First-principles data

Calculations on Ga4OSe5 (space group P1) with Meep, on r2SCAN with the gap of HSE06 yield a WGP ER (λ = 248 nm) of 35.8 dB and a transmittance of the wire-grid polariser at a wavelength of 248 nm of 41 %.
With Meep, on r2SCAN with the gap of HSE06, we obtain for K4Fe2O5 (space group P21/c) (gap: HSE06, wavelength: 248, period: 100, width: 30, height: 150) a WGP ER (λ = 248 nm) of 15.8 dB and a transmittance of the wire-grid polariser at a wavelength of 248 nm of 55 %.
Calculations on AgCuHgSiS4 (space group I-4) with Meep, on r2SCAN+rVV10 with the gap of HSE06 yield a WGP ER (λ = 248 nm) of 37.8 dB and a transmittance of the wire-grid polariser at a wavelength of 248 nm of 38 %.
With Meep, on r2SCAN with the gap of HSE06, we obtain for Pt2P2HS2Cl (space group Pc) a WGP ER (λ = 248 nm) of 45.9 dB and a transmittance of the wire-grid polariser at a wavelength of 248 nm of 41 %.
Calculations on Ag2Sn2Te3 (space group P21/c) with Meep, on r2SCAN+rVV10 yield a WGP ER (λ = 248 nm) of 20.9 dB and a transmittance of the wire-grid polariser at a wavelength of 248 nm of 44 %.